Simulation summary

orthorhombic Mn2SrS4 [Fdd2] by r2SCAN -> EFG V_zz (Sr) 4.51 ×10²¹ V/m², EFG asymmetry (Sr) 0.78, absolute value of eQV_zz/h at the strontium nucleus 33.3 MHz, max. NQR freq. (Sr) 5.26 MHz, EFG V_zz (Mn) -1.90 ×10²¹ V/m², EFG asymmetry (Mn) 0.92
orthorhombic V4CaO10 [Pmm2] by r2SCAN+U -> EFG V_zz (Ca) -3.17 ×10²¹ V/m², EFG asymmetry (Ca) 0.03, absolute value of eQV_zz/h at the calcium nucleus 3.13 MHz, max. NQR freq. (Ca) 0.670 MHz
orthorhombic Th2AcLiN4 [Cmcm] by r2SCAN -> EFG V_zz (Li) 0.13 ×10²¹ V/m², EFG asymmetry (Li) 0.71, absolute value of eQV_zz/h at the lithium nucleus 0.126 MHz, max. NQR freq. (Li) 0.068 MHz, EFG V_zz (Ac) 16.0 ×10²¹ V/m², EFG asymmetry (Ac) 0.14
cubic Ba2PdCmO6 [Fm-3m] by r2SCAN -> EFG V_zz (Ba) 0.00 ×10²¹ V/m², EFG V_zz (Pd) 0.00 ×10²¹ V/m², Cm EFG Vzz 0.00 ×10²¹ V/m², EFG V_zz (O) 12.0 ×10²¹ V/m², EFG asymmetry (O) 0.00, absolute value of eQV_zz/h at the oxygen nucleus 7.44 MHz
Y12Fe6In [Im-3] by r2SCAN -> EFG V_zz (Y) -5.80 ×10²¹ V/m², EFG asymmetry (Y) 0.02, EFG V_zz (Fe) -5.39 ×10²¹ V/m², EFG asymmetry (Fe) 0.32, EFG V_zz (In) 0.00 ×10²¹ V/m²
rhombohedral Al2Mg15La2 [R-3m] by r2SCAN -> EFG V_zz (La) 0.55 ×10²¹ V/m², EFG asymmetry (La) 0.00, absolute value of eQV_zz/h at the lanthanum nucleus 2.74 MHz, max. NQR freq. (La) 0.586 MHz, EFG V_zz (Al) -1.25 ×10²¹ V/m², EFG asymmetry (Al) 0.00
hexagonal Al3IrNi2Ti3 [P-62m] by r2SCAN -> EFG V_zz (Ti) -1.39 ×10²¹ V/m², EFG asymmetry (Ti) 0.55, absolute value of eQV_zz/h at the titanium nucleus 8.33 MHz, max. NQR freq. (Ti) 1.73 MHz, EFG V_zz (Ni) 3.99 ×10²¹ V/m², EFG asymmetry (Ni) 0.00
trigonal Sn2PoS6 [P-31m] by r2SCAN+rVV10 -> EFG V_zz (Sn) 1.19 ×10²¹ V/m², EFG asymmetry (Sn) 0.00, EFG V_zz (Po) -1.19 ×10²¹ V/m², EFG asymmetry (Po) 0.00, EFG V_zz (S) -4.59 ×10²¹ V/m², EFG asymmetry (S) 0.47
trigonal CuIr2 [P-3m1] by r2SCAN -> EFG V_zz (Cu) -2.32 ×10²¹ V/m², EFG asymmetry (Cu) 0.00, absolute value of eQV_zz/h at the copper nucleus 12.3 MHz, max. NQR freq. (Cu) 6.17 MHz
TiAgZn6 [Amm2] by r2SCAN -> EFG V_zz (Ti) 1.22 ×10²¹ V/m², EFG asymmetry (Ti) 0.80, absolute value of eQV_zz/h at the titanium nucleus 7.27 MHz, max. NQR freq. (Ti) 1.45 MHz, EFG V_zz (Ag) 3.48 ×10²¹ V/m², EFG asymmetry (Ag) 0.14
orthorhombic AlPd3Li [Cmcm] by r2SCAN -> EFG V_zz (Li) -0.01 ×10²¹ V/m², EFG V_zz (Al) -0.15 ×10²¹ V/m², EFG asymmetry (Al) 0.19, absolute value of eQV_zz/h at the aluminum nucleus 0.532 MHz, max. NQR freq. (Al) 0.159 MHz
C12H36Br2P4Tc [I-42m] by r2SCAN+rVV10 -> EFG V_zz (Br) 31.1 ×10²¹ V/m², EFG asymmetry (Br) 0.20, absolute value of eQV_zz/h at the bromine nucleus 232 MHz, max. NQR freq. (Br) 117 MHz
quadruple perovskite Fe4Cu3DyO12 [Im-3] by r2SCAN+U -> EFG V_zz (Dy) 0.00 ×10²¹ V/m², EFG V_zz (Cu) -12.9 ×10²¹ V/m², EFG asymmetry (Cu) 0.32, absolute value of eQV_zz/h at the copper nucleus 68.5 MHz, max. NQR freq. (Cu) 34.8 MHz, EFG V_zz (Fe) -1.02 ×10²¹ V/m²
Fe2Ga2S5 [P63/mmc] by r2SCAN+rVV10 -> EFG V_zz (Fe) -3.97 ×10²¹ V/m², EFG asymmetry (Fe) 0.82, EFG V_zz (Ga) -6.31 ×10²¹ V/m², EFG asymmetry (Ga) 0.02, absolute value of eQV_zz/h at the gallium nucleus 26.1 MHz, max. NQR freq. (Ga) 13.0 MHz
tetragonal Sn3AgPt4Ca2 [P-4m2] by r2SCAN -> EFG V_zz (Ca) 1.92 ×10²¹ V/m², EFG asymmetry (Ca) 0.13, absolute value of eQV_zz/h at the calcium nucleus 1.89 MHz, max. NQR freq. (Ca) 0.405 MHz, EFG asymmetry (Ag) 0.00
Ba3MnTi2O9 [P63mc] by r2SCAN+U -> EFG V_zz (Mn) -1.15 ×10²¹ V/m², EFG asymmetry (Mn) 0.01, absolute value of eQV_zz/h at the manganese nucleus 9.17 MHz, max. NQR freq. (Mn) 2.75 MHz
monoclinic ordered VBr1.5Cl0.5 [C2/m] by r2SCAN+U+rVV10 -> EFG V_zz (Cl) -3.02 ×10²¹ V/m², EFG asymmetry (Cl) 0.48, absolute value of eQV_zz/h at the chlorine nucleus 5.96 MHz, max. NQR freq. (Cl) 3.09 MHz
tetragonal GdSbO2Br2 [P4mm] by r2SCAN+rVV10 -> EFG V_zz (Gd) 9.57 ×10²¹ V/m², EFG asymmetry (Gd) 0.00, absolute value of eQV_zz/h at the gadolinium nucleus 294 MHz, max. NQR freq. (Gd) 147 MHz, EFG V_zz (Sb) -9.83 ×10²¹ V/m², EFG asymmetry (Sb) 0.00
orthorhombic SnBeN2 [Pna21] by r2SCAN -> EFG V_zz (Be) 0.11 ×10²¹ V/m², EFG asymmetry (Be) 0.96, absolute value of eQV_zz/h at the beryllium nucleus 0.140 MHz, max. NQR freq. (Be) 0.080 MHz, EFG V_zz (Sn) -4.80 ×10²¹ V/m², EFG asymmetry (Sn) 0.47
orthorhombic Bi2InNaFr2 [Ibam] by r2SCAN+rVV10 -> EFG V_zz (In) 2.08 ×10²¹ V/m², EFG asymmetry (In) 0.04, absolute value of eQV_zz/h at the indium nucleus 38.8 MHz, max. NQR freq. (In) 6.47 MHz, EFG V_zz (Bi) -50.1 ×10²¹ V/m², EFG asymmetry (Bi) 0.00
tetragonal NiCoLaSi2 [I-4m2] by r2SCAN -> EFG V_zz (Si) 3.28 ×10²¹ V/m², EFG asymmetry (Si) 0.07
orthorhombic ordered CsBr0.25Cl0.75 [Cmmm] by r2SCAN+rVV10 -> EFG V_zz (Br) 0.28 ×10²¹ V/m², EFG asymmetry (Br) 0.75, absolute value of eQV_zz/h at the bromine nucleus 2.05 MHz, max. NQR freq. (Br) 1.12 MHz
Sr3As2F [C2/c] by r2SCAN+rVV10 -> EFG V_zz (F) 1.79 ×10²¹ V/m², EFG asymmetry (F) 0.65